{"compound": "Sr3Lu2O6", "space_group": "I4/mmm", "method": "DFT (r2SCAN)", "unit cell volume (Z = 2) [Å³]": 359.7}
{"compound": "Cu3Mg3Ca", "space_group": "No. 176", "method": "SevenNet-0 (machine-learned potential)", "unit cell volume [Å³]": 272.2, "number of formula units Z": 2}